According to HSE06+SOC, electron transport in cubic CuSbF6 (copper(I) hexafluoroantimonate) in Fm-3m has a thermoelectric power at 900 K and a carrier density of 1e+18 cm⁻³ of -171 μV K⁻¹, a thermoelectric power at 900 K and a carrier density of 1e+19 cm⁻³ of -183 μV K⁻¹ and a thermoelectric power at 900 K and a carrier density of 1e+20 cm⁻³ of -165 μV K⁻¹.
At the r²SCAN level, a tetragonal CaTm5MgS8(001) slab in P42/mmc shows a surface formation energy of 0.67 J m-2.